DFT results

Crystal  Symmetry  Method  Result
Ba35GeO36  #156  r²SCAN  unit cell volume 1493 Å³; number of atoms in the cell 72
Mn2Au8Ga  C2/m  r²SCAN  unit cell volume 373.8 Å³; number of atoms in the cell 22; volume per atom 16.99 Å³
TlNb6Te3S5  #174  r2SCAN+rVV10  unit cell volume (15 atoms) 301.1 Å³
AgCuIn  #107  GGA-PBEsol  unit cell volume 98.90 Å³; number of atoms in the cell 6
NaAcTe2  #194  GGA-PBEsol  unit cell volume (Z = 2) 293.8 Å³
Be8Hf3Zr  #69  PET-OMAD-S (machine-learned potential)  unit cell volume 623.0 Å³; number of atoms in the cell 48
MoReS4  #164  rev-vdW-DF2  unit cell volume 211.3 Å³; number of atoms in the cell 12
Ga11AlO18  #143  r2SCAN+rVV10  unit cell volume (Z = 1) 284.4 Å³
BaPtIn3  #129  r²SCAN  unit cell volume 269.9 Å³; number of formula units Z 2
SrMg2Bi2O8  #148  HSE06  unit cell volume (hexagonal axes, Z = 3) 550.0 Å³; volume per atom 14.10 Å³
Pb3Hf2TiO9  P3m1  PBE+U  unit cell volume (15 atoms) 210.9 Å³
NiSi2  Fm-3m  GGA-PBEsol  unit cell volume (12 atoms) 156.5 Å³
NaScSSe  R3m  r²SCAN  unit cell volume (hexagonal axes) 257.7 Å³; number of atoms in the cell 12
hexagonal GaP  -  PET-MAD-S 1.6 (machine-learned potential)  unit cell volume (4 atoms) 80.96 Å³
Rb2Sb2Al2O7  P-3m1  PET-OMat-S+D3(BJ) (machine-learned potential)  unit cell volume 237.4 Å³; number of formula units Z 1
TiZrNi  #107  GGA-PBEsol  unit cell volume (6 atoms) 96.14 Å³; volume per atom 16.02 Å³
Al4PNS3  P-6m2  GGA-PBE  unit cell volume 154.5 Å³; number of atoms in the cell 9
Zn2GeS4  #121  GGA-PBEsol  unit cell volume (14 atoms) 289.2 Å³; volume per atom 20.66 Å³
TlIO3  #160  r2SCANh  unit cell volume (hexagonal axes) 278.4 Å³; number of atoms in the cell 15
Cu2GeS3  Imm2  GGA-PBEsol  unit cell volume 215.7 Å³; number of formula units Z 2; volume per atom 17.97 Å³
CuNi3O4  #129  PBE+U  unit cell volume (Z = 2) 153.8 Å³
CdSbP  #160  GGA-PBEsol  unit cell volume (hexagonal axes) 204.3 Å³; number of formula units Z 3
Ga2PAs  #115  LDA  unit cell volume 169.3 Å³; number of atoms in the cell 8
BaSrZr2O6  #44  GGA-PBEsol  unit cell volume 282.9 Å³; number of atoms in the cell 20